Calculated properties

RuNi (P4/mmm); DFT-LDA; unit-cell volume (Z = 1): 23.27 Å³
Sn4SiGe3 (P3m1); PET-OMat-S (machine-learned potential); unit-cell volume (8 atoms): 235.6 Å³